DFT results

PET-OMAD-S (machine-learned potential) gives Y4Pd4AlBi [P4/m] a unit cell volume of 213.1 Å³ and a number of formula units Z of 1.
r2SCAN+D3(BJ) predicts that Ba2N [R-3m] has a unit cell volume (hexagonal axes) of 311.6 Å³ and a number of atoms in the cell of 9.
DFT (r2SCAN) gives CaBe2Ge2-type LaNi2As2 a cell volume V of 170.3 Å³ and a number of atoms in the cell of 10.
PBE+D3 gives zinc silicon nitride [R3m] a volume of the unit cell (hexagonal axes) of 127.2 Å³ and a number of atoms in the cell of 12.
r2SCANh predicts that NaBe4As3 [R-3m] has a cell volume (hexagonal axes, Z = 3) of 382.3 Å³.
PET-MAD-S 1.6+D3(BJ) (machine-learned potential) predicts that Sn2S3Se [P3m1] has a unit-cell volume (6 atoms) of 142.7 Å³ and a volume per atom of 23.78 Å³.
AM05 predicts that Rb2GeF2Cl4 [C2/m] has a volume of the unit cell of 449.7 Å³, a number of atoms in the cell of 18 and a volume per atom of 24.98 Å³.
r2SCAN+D4 predicts that B2Al2N3As [Cmm2] has a conventional cell volume (Z = 2) of 163.9 Å³.
DFT (LDA) gives molybdenum monoarsenide [P63/mmc] a volume of the conventional unit cell (Z = 4) of 124.8 Å³.
rVV10 predicts that W2SSe3 [P3m1] (remark: doubtful: it relaxed to a cell whose proportions differ from the given one's by over 8%) has a unit cell volume of 123.8 Å³, a number of formula units Z of 1 and a volume per atom of 20.63 Å³.
PET-OMat-S (machine-learned potential) predicts that niobium diboride [Cmmm] has a unit cell volume (6 atoms) of 56.10 Å³ and a volume per atom of 9.349 Å³.
hybrid DFT (HSE06) gives SnPb4Se2Te3 [R3m] a volume of the conventional unit cell (hexagonal axes, 30 atoms) of 958.3 Å³ and a volume per atom of 31.94 Å³.
DFT (r2SCAN) predicts that Zr3AlC [Pm-3m] has a volume of the conventional unit cell of 92.24 Å³ and a number of formula units Z of 1.
DFT-PBEsol gives scandium tantalate [P-4m2] a conventional cell volume of 62.54 Å³ and a number of formula units Z of 1.
DFT-PBE predicts that CoFe [P3m1] has a cell volume of 68.55 Å³ and a number of formula units Z of 3.
CHGNet 0.3.0 (machine-learned potential) gives FePdNi4 [C2/m] a cell volume (Z = 2) of 140.8 Å³.
DFT (r2SCAN) gives Ba2SrNbO6 [P21/c] a conventional cell volume (20 atoms) of 328.4 Å³ and a volume per atom of 16.42 Å³.
MACE-MPA-0 (machine-learned potential) predicts that TiAlSi [Pm] has a conventional cell volume (6 atoms) of 90.01 Å³.
DFT-PBE predicts that CeLaTa2Se2 [P4mm] has a cell volume V (6 atoms) of 156.5 Å³.
PET-OMat-S (machine-learned potential) predicts that Al3P2As [I-4m2] has a conventional cell volume (Z = 2) of 260.6 Å³.
r2SCAN+rVV10 predicts that RbKBr2 [Fm-3m] has a unit cell volume of 515.8 Å³ and a number of formula units Z of 4.
DFT (r2SCAN) predicts that Sc3AlAsS3 [Immm] has a volume of the conventional unit cell (Z = 2) of 294.5 Å³.
DFT (r2SCAN) predicts that YScIn2N4 [Cmmm] has a unit cell volume (Z = 2) of 205.6 Å³.
DFT (r2SCAN) predicts that Sc10MgZr5Ru10Ag9 [I4] has a cell volume V of 1235 Å³ and a number of atoms in the cell of 70.